DFT results

According to r²SCAN, NiPt₂Al₃ (space group P3̄m1) has a G of 46 GPa and a Young's modulus E of 126 GPa.
According to r²SCAN, silver aluminate (space group P6₃/mmc) has a K0 of 175 GPa.